Computed values

MgTe (F-43m, #216), point defect Li_Mg by the study of a defect in DD-RSH-CAM (with r2SCAN+rVV10's lattice and size correction) => DD-RSH-CAM donor transition level below the conduction band minimum 3.27 eV, DD-RSH-CAM acceptor ionisation energy of the defect, measured from the valence band edge 0.76 eV, DD-RSH-CAM depth of the defect's deepest level from the nearer band edge 0.76 eV
GaAl2As3(101) surface (Cc, #9) by r2SCAN meta-GGA => γ_surf 0.8 J/m²
ZrAuInGa (Pmmm) by r2SCAN meta-GGA => DOS at EF 0.31 per eV per atom
Ti4O5 (I4/m, #87) by r2SCAN+U => me* (∥ ab) 1.0 m_0, effective mass of electrons along the crystallographic c axis 1.4 m_0
Ba8SrPd4 (C2/m, #12) by r2SCAN meta-GGA => fractional change in magnetic moment per fractional change in volume -3.64, B 15.4 GPa
C12H10Br2FeN2O6 (P21/c, #14) by r2SCAN+rVV10 and HSE06 => max. polar LO freq. 3436 cm-1
Ag2CdSiTe2Se2 (C2), F on Te's site, in the growth that favours it most by r2SCAN+rVV10 with HSE06 band edges => formation energy ΔEf with the Fermi level at the center of the bandgap 1.36 eV
C26H36N2O10Zn (C2, #5) by HSE06 hybrid DFT => theoretical minimum direct energy gap 5.04 eV, theoretical band gap including spin-orbit coupling 5.02 eV
Ba3MnSb2O6 (P-3m1, #164) by r2SCAN+U (remark: may be too low, without LO-TO splitting) => maximum phonon frequency 612 cm-1
V3Cr2 (I4/mmm, #139) by RPA@r2SCAN => heat of formation 0.0 eV/atom
V3Sb2 (C2/m, #12) by r2SCAN meta-GGA => fractional change in magnetic moment per fractional change in volume 4.24, B 61.2 GPa
Sr4Mg3Ga2 (C2/m, #12) by r2SCAN meta-GGA => formation energy relative to the convex hull 78 meV atom⁻¹, atomisation energy per atom 2.21 eV/atom, crystallographic density Dx 3.16 g/cm^3